{"compound": "Na2PuSnCl8", "space_group": "P2/m", "method": "r2SCAN+rVV10 shifted to the HSE06 gap", "refractive index along the b axis at 589 nm": 1.88, "n (λ = 589 nm, E at 28° to c)": 1.96, "real part of the refractive index at 589 nm with the electric field 30° off the a axis": 2.01}
{"compound": "orthorhombic CeGaIr", "space_group": "No. 62", "method": "r2SCAN", "ΔE_f [eV atom⁻¹]": -0.90}